Ta3NbV4O20 [Pm]; DFT (r2SCAN); volume of the conventional unit cell: 460.6 Å³; number of formula units Z: 1; volume per atom: 16.45 Å³
Cu4SiGeS4Te2 [Cm]; DFT (PBEsol); volume of the conventional unit cell (24 atoms): 479.4 Å³; volume per atom: 19.97 Å³
InBNP [P3m1]; PET-OMAD-S (machine-learned potential); volume of the conventional unit cell (4 atoms): 54.99 Å³; volume per atom: 13.75 Å³
Sc4Ni2PtAu [R-3m]; DFT (r2SCAN); volume of the conventional unit cell (hexagonal axes, 24 atoms): 412.3 Å³
BaAuGe [P-6m2]; OFR2; volume of the conventional unit cell (Z = 1): 81.76 Å³; volume per atom: 27.25 Å³
Ge3N4 [I-43d]; DFT-LDA; volume of the conventional unit cell (28 atoms): 312.3 Å³
TlBiS2 [R3m]; DFT (r2SCAN); volume of the conventional unit cell (hexagonal axes, 12 atoms): 331.4 Å³
HfSn2SiO8 [Immm]; LAK; volume of the conventional unit cell (Z = 2): 270.6 Å³
Cd4Hg2S5Se [P3m1]; Stillinger-Weber (force field); volume of the conventional unit cell: 304.9 Å³; number of formula units Z: 1
Ba2PbS3 [P-3m1]; SCAN+rVV10; volume of the conventional unit cell (Z = 1): 182.5 Å³
Fe2Al [P-3m1]; DFT (r2SCAN); volume of the conventional unit cell (3 atoms): 36.96 Å³
LaRu2Si2 [I4/mmm]; r2SCAN+rVV10; volume of the conventional unit cell (10 atoms): 176.9 Å³; volume per atom: 17.69 Å³
Hf5Se3S [Cm]; optPBE-vdW; volume of the conventional unit cell: 379.5 Å³; number of formula units Z: 2
Ca2CdSb2 [Cmc21]; r2SCAN+rVV10; volume of the conventional unit cell (20 atoms): 585.8 Å³; volume per atom: 29.29 Å³
Sc4Ga3Si5 [Cm]; PET-OMat-S (machine-learned potential); volume of the conventional unit cell (24 atoms): 418.5 Å³; volume per atom: 17.44 Å³
Al2GaB6 [R-3m]; PET-OMat-S (machine-learned potential); volume of the conventional unit cell (hexagonal axes, Z = 3): 240.7 Å³
Hf3Ru2Ir [P4/mmm]; DFT (r2SCAN); volume of the conventional unit cell (6 atoms): 102.2 Å³
In3PAsSb [Pm]; DFT (PBEsol); volume of the conventional unit cell: 350.9 Å³; number of atoms in the cell: 12
TlPaI6 [C2/m]; r2SCAN+rVV10; volume of the conventional unit cell: 734.1 Å³; number of atoms in the cell: 16
In5GaAl2P6Sb2 [Pm]; DFT (PBEsol); volume of the conventional unit cell: 406.9 Å³; number of formula units Z: 1
CaLaRhNi [Amm2]; DFT (PBEsol); volume of the conventional unit cell: 174.0 Å³; number of atoms in the cell: 8; volume per atom: 21.75 Å³
Mn5Cr6VO16 [P1]; PBE+U; volume of the conventional unit cell (28 atoms): 319.5 Å³; volume per atom: 11.41 Å³
θ-Al2Cu; PET-OMAD-S (machine-learned potential); volume of the conventional unit cell: 173.5 Å³; number of formula units Z: 4
β-SnTe; DFT (PBE); volume of the conventional unit cell (8 atoms): 261.6 Å³